| Formula | Space group | Functional | Result |
|---|---|---|---|
| Ru3Al2Si | P4/mmm | BEEF-vdW | cell volume V 79.40 Å³; number of atoms in the cell 6 |
| InAl5SbAs5 | Pm | PBEsol | unit-cell volume (12 atoms) 296.8 Å³ |